DFT results

With Boltzmann equation in r²SCAN, we obtain for MnIrO4 in No. 109 a fractional contribution of intermode tunnelling to κph at T = 300 K from the phonon Boltzmann equation in r2SCAN of 0.54 % and a mode-averaged phonon linewidth normalized by frequency at 300 K with the r2SCAN meta-GGA of 0.5 %. Calculations on SrCa2O3 in P-3m1 with Boltzmann equation in r²SCAN yield a fractional contribution of intermode tunnelling to κph at T = 300 K from the phonon Boltzmann equation in r2SCAN of 2.78 %, a κL,max/κL,min at 300 K (r2SCAN, BTE) of 1.15, a smallest principal value of the lattice thermal conductivity tensor at 300 K calculated with the r²SCAN functional of 8.26 W/(m K), a mean ratio of phonon line width to phonon frequency at 300 K (DFT-BTE, r2SCAN) of 2.13 % and an average lattice thermal conductivity at 300 K from the Boltzmann transport equation with r2SCAN of 9.09 W/(m K). With Boltzmann equation in r²SCAN, we obtain for ZnPo in No. 216 a fractional contribution of intermode tunnelling to κph at T = 300 K from the phonon Boltzmann equation in r2SCAN of 0.87 %, a κL,max/κL,min at 300 K (r2SCAN, BTE) of 1.00, a lowest directional κL at 300 K (r2SCAN, phonon BTE) of 10.38 W/(m K), a mean ratio of phonon line width to phonon frequency at 300 K (DFT-BTE, r2SCAN) of 0.96 % and an average lattice thermal conductivity at 300 K (r2SCAN) of 10.4 W/(m K). With Boltzmann equation in r²SCAN, we obtain for KPt2Se3 in No. 166 a fractional contribution of intermode tunnelling to κph at T = 300 K from the phonon Boltzmann equation in r2SCAN of 3.76 %, a κL,max/κL,min at 300 K (r2SCAN, BTE) of 6.29, a lowest directional κL at 300 K (r2SCAN, phonon BTE) of 0.64 W/(m K), a mode-averaged phonon linewidth normalized by frequency at 300 K with the r2SCAN meta-GGA of 1.3 % and an average lattice thermal conductivity at 300 K (r2SCAN) of 2.91 W/(m K).